Sc6In2CO (Fm-3m); r2SCAN; energy above hull: 0.0 meV/atom; cohesive energy: 5.19 eV/atom; states at Fermi level: 0.48 per eV per atom; unenhanced Sommerfeld coefficient: 11.4 mJ/(mol K²); density: 4.85 g/cm³